Calculated properties

We ran r2SCAN meta-GGA on MgIr2Al (P4/mmm, No. 123) and found that its cell volume (Z = 1) is 55.64 Å³.